Simulation summary

| Formula | Space group | Case | Functional | Remark | Cleaving energy [J m⁻²] |
|---|---|---|---|---|---|
| CuI | P3m1 | sheet, 2 layers | PBE+D3(BJ) | - | 0.34 |
| rhombohedral diantimony triselenide | - | 2D sheet, 3 layers | r2SCAN+D4 | - | 0.26 |
| In2SeS | P-3m1 | sheet, 1 layer | LDA | - | 0.20 |
| Ga2TeSe | P-3m1 | sheet, 3 layers | revPBE+D3(BJ) | - | 0.49 |
| InP (indium monophosphide) | P4/nmm | 2D sheet, 1 layer | Vashishta (force field) | doubtful: it includes the strain energy of another functional's geometry | 1.61 |
| MoSSe | P3m1 | sheet, 5 layers | r2SCAN+D3(BJ) | - | 0.49 |
| AsGe₂V | R3m | 2D sheet, 2 layers | LDA | - | 0.80 |
| AlSb (aluminium antimonide) | R3̄m | 2D sheet, 1 layer | rev-vdW-DF2 | doubtful: two programs disagree under rev-vdW-DF2 | 0.49 |